Calculations on C₁₃H₁₃ClCuN₂O₂ (P1̄) with r2SCAN+rVV10 yield a field gradient Vzz (Cu) of -3.95 ×10²¹ V/m², a field gradient's asymmetry (Cu) of 0.92, a quadrupole coupling size (Cu) of 21.0 MHz, a highest NQR line (Cu) of 11.9 MHz, a field gradient Vzz (Cl) of 12.5 ×10²¹ V/m² and a field gradient's asymmetry (Cl) of 0.26.
Calculations on the interface of Si₁₋ₓSnₓ (x = 0.0625) with Si₁₋ₓGeₓ (x = 0.875) grown on Si₀.₅Ge₀.₅(001) with HSE06 with spin–orbit coupling yield an electron barrier from the first layer into the second of 0.506 eV, a hole barrier from the first layer into the second of -0.588 eV, a theoretical first layer's gap of 0.859 eV and a theoretical second layer's gap of 0.777 eV.
Calculations on the (20-1) surface of BeB6C (C2/m) with r²SCAN yield a surface energy of 2.5 J/m².
With r2SCAN shifted to the HSE06 gap with spin–orbit coupling, we obtain for Cl4 Cs2 S2 U1 (C2/m) a theoretical onset above band gap of 0.07 eV, an onset of direct absorption at 10 per μm of 4.04 eV, a direct absorption at 589 nm of 0.00 per μm and an efficiency of an ideal solar cell 0.5 μm thick by direct absorption of 10.6 %.
Calculations on In1 Ni6 Y12 (Im3̄) with r²SCAN yield a field gradient Vzz (Y) of -3.19 ×10²¹ V/m², a field gradient's asymmetry (Y) of 0.70, a field gradient Vzz (Ni) of -5.91 ×10²¹ V/m², a field gradient's asymmetry (Ni) of 0.85, a quadrupole coupling size (Ni) of 23.2 MHz and a highest NQR line (Ni) of 12.9 MHz.
Calculations on mobile holes (h⁺) in CuPt-ordered In₀.₅Ga₀.₅P (R3m) with r2SCAN with spin–orbit coupling yield a highest power factor over relaxation time (300 K) of 9.6 ×10¹⁰ W/(m K² s), a highest power factor over relaxation time (600 K) of 32 ×10¹⁰ W/(m K² s) and a highest power factor over relaxation time (900 K) of 61 ×10¹⁰ W/(m K² s).
With r²SCAN, we obtain for Cr1 Fe3 W2 (R3̄m) an electrons per atom (filled shells, W 5d) of 5.0, a band centre from the Fermi level (filled shells, W 5d) of -2.82 eV, an electrons per atom (filled shells, Cr 3d) of 5.2, a band centre from the Fermi level (filled shells, Cr 3d) of -2.43 eV, an electrons per atom (filled shells, Fe 3d) of 6.7 and a band centre from the Fermi level (filled shells, Fe 3d) of -2.94 eV.
Calculations on Ti5Mo (P-3m1) with HSE06 yield a density of states within about 0.2 eV of the Fermi level of 1.181 states/eV per atom.
Calculations on a (101̄0)-oriented surface of Ga5 Rh1 Zr3 (P6̄2m) (5.7 Å thick) with PET-OMat-S (machine-learned potential) yield a surface energy of 1.4 J/m².
With r²SCAN, we obtain for TiCuZn2 (F-43m) a formation energy of -0.2 eV per atom.
Calculations on Na₃Li(SO₄)₂·6H₂O (R3c) with B3LYP yield an isotropic shear modulus of 15.1 GPa, an isotropic Young's modulus of 38.8 GPa, an isotropic Poisson's ratio of 0.283, an elastic constant C11 of 52.2 GPa, an elastic constant C12 of 21.3 GPa and an elastic constant C13 of 17.1 GPa.
Calculations on ilmenite CdTiO3 (R-3) with r²SCAN yield an energy above hull of 0.0 meV/atom, a cohesive energy of 5.40 eV/atom and a density of 5.85 g/cm³. In the lab, CdTiO3 (R-3) shows a density of 5.8 g/cm³ (ilmenite).
With r²SCAN, we obtain for Ca3 P6 Si4 (P2₁/m) an electron density of states mass of 0.68 m_e, an effective density of conduction states at 300 K of 1.4e+19 per cm³, a distance to the next conduction band of 0.38 eV, a hole mass of 0.71 m_e, a hole density of states mass of 1.2 m_e and an effective density of valence states at 300 K of 3.5e+19 per cm³.
With r2SCAN with spin–orbit coupling, we obtain for holes in RuSbS (P21/c) (remark: The undoped crystal's own electrons and holes change the coefficient by 10 μV/K or more up to 10¹⁹ per cm³ at 900 K, and the second set's often at heavier doping and lower temperature too. Those values hang on the gap, and on giving electrons and holes the same relaxation time. r2SCAN usually makes a gap too narrow. HSE06 gives these bands a gap of 1.49 eV) a Seebeck coefficient at 300 K (doping 1e+18 per cm³) of 636 μV/K, a Seebeck coefficient at 300 K (doping 1e+19 per cm³) of 440 μV/K, a Seebeck coefficient at 300 K (doping 1e+20 per cm³) of 262 μV/K and a Seebeck coefficient at 300 K (doping 1e+21 per cm³) of 116 μV/K.
Calculations on P4/mmm MnAl(201) on P63/mcm Hf5Si3(10-10) with r2SCAN+rVV10 yield a work of separation of 3.51 J/m², a shortest distance across of 2.41 Å and a contact potential of -0.24 eV.
With r²SCAN, we obtain for Ca1 I1 O2 Pu1 (P2₁/m) a shear modulus of 17.0 GPa, a Young's modulus of 44.9 GPa, a Poisson ratio of 0.33, a density of 6.37 g/cm³, a hydrostatic bulk modulus of 40.8 GPa and a universal anisotropy index of 6.3.
With LDA, we obtain for Co2 Pd1 Pt1 (P3m1) a net magnetic moment of 1.0 μB per atom.
Calculations on C₁₄H₁₂CoN₄O₂ (C2/c) with r2SCAN+rVV10 yield a net magnetic moment of 0.1 μB per atom.
With PET-MAD-S 1.6 (machine-learned potential), we obtain for Cu1 Mg4 Pd3 (Cmmm) a formation energy of -0.6 eV per atom.
With r2SCAN with HSE06 band edges, we obtain for TiN on top of CdZnTe₂(110) (remark: this method failed a lab check: a barrier's change between two contacts on one III–V crystal; this method failed a lab check: a barrier's change between two nitrides or other such compounds on Si or Ge) an electron barrier of 0.44 eV and a hole barrier of 1.03 eV.
Calculations on Ag2 Bi1 Ca8 (C2/m) with r²SCAN yield an interband ε2 (3 eV) of 5.0 and an interband ε2 (5 eV) of 2.7.
With r²SCAN, we obtain for LiNbCoAl (F-43m) (-1.6% uniaxial strain along [110]) a volume of 13 Å³ per atom.
With r²SCAN, we obtain for As1 Nb1 Si1 (P4/nmm) a bulk modulus of 160 GPa.
With r²SCAN, we obtain for ilmenite-type ZnTiO₃ ((0001) biaxial strain, ε = +1.2%) a lowest optical phonon at the zone centre (negative if imaginary) of 133.4 cm⁻¹, a mean electronic relative permittivity of 5.345, a long-wavelength refractive index (mean over directions) of 2.312 and a birefringence (extraordinary less ordinary index) of -0.250.